HfNbN2 (P4/mmm, no. 123) by PET-MAD-S 1.6 (machine-learned potential) -> unit-cell volume 44.87 Å³, number of formula units Z 1
Cs2RbV2F9 (P63/mmc, no. 194) by PBE+U -> unit-cell volume (Z = 2) 539.6 Å³
DyMgSn (I4/mmm, no. 139) by r²SCAN+rVV10 -> unit-cell volume 300.7 Å³, number of atoms in the cell 12, volume per atom 25.06 Å³
NiBeSi (F-43m, no. 216) by r2SCAN -> unit-cell volume (12 atoms) 141.2 Å³
Ti5Mo3 (Pmm2) by optB86b-vdW -> unit-cell volume 128.5 Å³, number of atoms in the cell 8
SiBr2Cl2 (C2/c, no. 15) by rev-vdW-DF2 -> unit-cell volume (Z = 4) 618.0 Å³
LuCoBN (P4/nmm, no. 129) by LDA -> unit-cell volume (Z = 2) 82.03 Å³
CuAgF2 (Pmma, no. 51) by SevenNet-0 (machine-learned potential) (remark: doubtful: it relaxed to a cell whose proportions differ from the given one's by over 8%) -> unit-cell volume (Z = 2) 102.7 Å³
Ta3VMo2 (P4/mmm, no. 123) by SCAN -> unit-cell volume 96.44 Å³, number of formula units Z 1
SrSn2Te3 (P-3m1, no. 164) by r2SCAN -> unit-cell volume 206.8 Å³, number of formula units Z 1, volume per atom 34.47 Å³
CuAuCdSnTe4 (I-4) by PET-OMAD-S (machine-learned potential) -> unit-cell volume 496.4 Å³, number of atoms in the cell 16
Ta2NbS4 (Pm, no. 6) by PBEsol -> unit-cell volume 261.5 Å³, number of formula units Z 2
La3GaO6 (R-3, no. 148) by PBEsol -> unit-cell volume (hexagonal axes, Z = 6) 928.2 Å³
GdMg11FeSi11O36 (Pm, no. 6) by HSEsol -> unit-cell volume 495.0 Å³, number of atoms in the cell 60
Cu2ScAlO4 (P2/m, no. 10) by MACE-MPA-0 (machine-learned potential) -> unit-cell volume 93.60 Å³, number of atoms in the cell 8
calcite-type AlBO3 by MACE-MPA-0 (machine-learned potential) -> unit-cell volume (hexagonal axes) 247.5 Å³, number of formula units Z 6, volume per atom 8.250 Å³